DFT results

| compound | space group | system | theory | result |
|---|---|---|---|---|
| CaPt₂Zn₃ | P6/mmm | - | DFT (PBEsol) | softest optical mode frequency at q = 0 (negative if unstable) 88.30 cm⁻¹; e-ph resistivity at room temperature (I ∥ ab) 15.73 μΩ cm; phonon-limited electrical resistivity ρc at room temperature 5.035 μΩ cm; electron-phonon interaction constant lambda 0.314; electronic mean free path ℓ at room temperature 12.63 nm |
| Na₂PbI₄ | Cmmm | biaxial ε∥ = -2.4%, (001) plane | DFT (PBEsol) | softest optical mode frequency at q = 0 (negative if unstable) 29.00 cm⁻¹; ⟨ε∞⟩ 4.604; mean long-wavelength refractive index 2.146 |
| Si11C | P3m1 | - | DFT (PBEsol) | softest optical mode frequency at q = 0 (negative if unstable) 65.58 cm⁻¹ |
| PbSnTe₂ | R3m | uniaxial strain ε = -1.2% along [11̄00] | DFT (PBEsol) | softest optical mode frequency at q = 0 (negative if unstable) 52.89 cm⁻¹ |
| lithium tetrafluoroaurate | I4/mcm | - | DFT (PBEsol) | softest optical mode frequency at q = 0 (negative if unstable) -101.6 cm⁻¹; ⟨ε∞⟩ 2.854; mean long-wavelength refractive index 1.690 |
| Pd₂AgZn | Fm3̄m | - | PET-OMAD-S (machine-learned potential) | softest optical mode frequency at q = 0 (negative if unstable) 144.5 cm⁻¹ |
| RbLi2Bi | R-3m | - | PET-MAD-S 1.6 (machine-learned potential) | softest optical mode frequency at q = 0 (negative if unstable) 38.68 cm⁻¹; κl,avg (300 K) 0.915 W/m-K; in-plane (⊥ c) lattice thermal conductivity at room temperature 1.246 W/m-K; c-axis lattice thermal conductivity at room temperature 0.252 W/m-K; κl,avg (300 K, no isotope scattering) 0.936 W/m-K |
| LuGaO₃ | Pm3̄m | - | DFT (PBEsol) | softest optical mode frequency at q = 0 (negative if unstable) -171.1 cm⁻¹; ⟨ε∞⟩ 5.017; mean long-wavelength refractive index 2.240; refractive index difference ne − no 0.000 |
| ZrInAl₂ | I4̄m2 | - | HISS | softest optical mode frequency at q = 0 (negative if unstable) 137.1 cm⁻¹ |
| Ti₄NiCu | P4/mmm | - | DFT (PBEsol) | softest optical mode frequency at q = 0 (negative if unstable) 113.0 cm⁻¹; e-ph resistivity at room temperature (I ∥ ab) 23.00 μΩ cm; phonon-limited electrical resistivity ρc at room temperature 43.39 μΩ cm; electron-phonon interaction constant lambda 0.352; electronic mean free path ℓ at room temperature 6.604 nm |
| BaPdO₃ | P6₃22 | fixed CaPdO₃ cell | DFT (PBEsol) | softest optical mode frequency at q = 0 (negative if unstable) -178.8 cm⁻¹; ⟨ε∞⟩ 6.371; mean long-wavelength refractive index 2.524; refractive index difference ne − no 0.674 |
| CuLa₂N₂ | I4/mmm | - | PET-MAD-S 1.6 (machine-learned potential) | softest optical mode frequency at q = 0 (negative if unstable) 107.8 cm⁻¹ |